Simulation summary

* TlLu(SO4)2 in P-3: r²SCAN+rVV10 unit-cell volume (Z = 1) 181.0 Å³
* AgAlTe2 in P-4m2: r²SCAN+rVV10 cell volume (Z = 1) 120.9 Å³
* SrAgSCl in P4/nmm: PBEsol cell volume V (Z = 2) 176.0 Å³, volume per atom 22.01 Å³
* Ag2HgGeS2Te2 in C2: PBEsol+D3(BJ) cell volume 399.6 Å³, number of formula units Z 2
* Fe2Co4GaSi in P4/mmm: r2SCAN volume of the unit cell (Z = 1) 89.36 Å³
* sulvanite copper niobium selenide: r²SCAN+rVV10 cell volume 176.7 Å³, number of formula units Z 1
* SrAuSb in P63/mmc: r²SCAN+rVV10 conventional cell volume (6 atoms) 166.1 Å³
* MgPd3Cu2 in P-3m1: SevenNet-l3i5 (machine-learned potential) volume of the conventional unit cell (Z = 1) 86.31 Å³, volume per atom 14.39 Å³
* ScInGeS in P3m1: r²SCAN+rVV10 volume of the conventional unit cell 99.10 Å³, number of formula units Z 1
* 1T-tantalum(IV) sulfide in P-3m1: vdW-DF3-opt2 volume of the unit cell 56.91 Å³, number of atoms in the cell 3, volume per atom 18.97 Å³
* LaHSe in P6_3/mmc: HSEsol volume of the conventional unit cell (Z = 2) 114.2 Å³
* rock-salt lanthanum phosphide: PBEsol volume of the unit cell (Z = 4) 214.1 Å³
* Nb3In in Pm-3n: PW91 cell volume (8 atoms) 151.0 Å³
* hexagonal close-packed ruthenium metal: RPBE unit cell volume 27.92 Å³, number of atoms in the cell 2, volume per atom 13.96 Å³
* CrCl2 in C2/m: r²SCAN+rVV10 unit cell volume 134.6 Å³, number of atoms in the cell 6
* Nb2PbO6 in C2/c: MACE-MPA-0 (machine-learned potential) unit cell volume (Z = 4) 498.0 Å³, volume per atom 13.83 Å³